- NiInBi (F-43m, cubic): DFT-r2SCAN elastic stiffness constant C11 140 GPa, elastic stiffness constant C12 53.2 GPa, elastic stiffness constant C44 22.9 GPa
- CuAuS (Cmcm, orthorhombic): DFT-r2SCAN elastic stiffness constant C44 24.8 GPa, elastic stiffness constant C55 3.0 GPa, elastic stiffness constant C66 6.9 GPa
- C5H9LiO2 (P21/c): r²SCAN+rVV10 elastic stiffness constant C11 24.0 GPa, elastic stiffness constant C12 9.6 GPa, elastic stiffness constant C13 10.5 GPa, elastic stiffness constant C22 25.6 GPa, elastic stiffness constant C23 8.3 GPa, elastic stiffness constant C33 15.5 GPa
- Ca2ZrSe4 (Pbam): r²SCAN+rVV10 elastic stiffness constant C44 33.2 GPa, elastic stiffness constant C55 31.2 GPa, elastic stiffness constant C66 29.2 GPa
- NiSnSb (Pmn21, orthorhombic): DFT-r2SCAN elastic stiffness constant C44 74.9 GPa, elastic stiffness constant C55 35.0 GPa, elastic stiffness constant C66 67.0 GPa
- K2CoF6 (Fm-3m): r²SCAN+U elastic stiffness constant C11 37.8 GPa, elastic stiffness constant C12 18.3 GPa, elastic stiffness constant C44 13.4 GPa
- Er2FeGa8 (P4/mmm, tetragonal): DFT-r2SCAN elastic stiffness constant C11 160 GPa, elastic stiffness constant C12 30.7 GPa, elastic stiffness constant C13 48.0 GPa, elastic stiffness constant C33 159 GPa, elastic stiffness constant C44 50.4 GPa, elastic stiffness constant C66 46.5 GPa
- Sc3VO (P4/mmm): DFT-r2SCAN elastic stiffness constant C11 141 GPa, elastic stiffness constant C12 55.8 GPa, elastic stiffness constant C13 72.1 GPa, elastic stiffness constant C33 208 GPa, elastic stiffness constant C44 66.5 GPa, elastic stiffness constant C66 67.4 GPa
- Ni3Ir2Ga3 (Cmmm, orthorhombic): DFT-r2SCAN elastic stiffness constant C11 309 GPa, elastic stiffness constant C12 182 GPa, elastic stiffness constant C13 171 GPa, elastic stiffness constant C22 308 GPa, elastic stiffness constant C23 151 GPa, elastic stiffness constant C33 320 GPa
- Ba6Pt2S (R-3): DFT-r2SCAN elastic stiffness constant C11 27.8 GPa, elastic stiffness constant C12 9.2 GPa, elastic stiffness constant C13 8.7 GPa, elastic stiffness constant C33 34.7 GPa, elastic stiffness constant C44 5.3 GPa, elastic stiffness constant C14 1.3 GPa
- La2InSi (Amm2): DFT-r2SCAN elastic stiffness constant C11 113 GPa, elastic stiffness constant C12 44.1 GPa, elastic stiffness constant C13 37.4 GPa, elastic stiffness constant C22 94.3 GPa, elastic stiffness constant C23 35.0 GPa, elastic stiffness constant C33 73.0 GPa
- C8H22I4N2Pb (P21/c): r²SCAN+rVV10 elastic stiffness constant C46 -0.9 GPa